[DFT (r2SCAN)] InBiO4 in Cmmm (remark: without LO-TO splitting): highest-frequency Γ mode without LO–TO splitting = 677 cm⁻¹
[HSE06+SOC] 2H-MoSeS: ratio of a-axis electrical conductivity to relaxation time at 900 K without doping = 0.0029 ×10¹⁸ per Ω m s, intrinsic c-axis conductivity normalised by the relaxation time τ at 900 K = 0.0023 ×10¹⁸ per Ω m s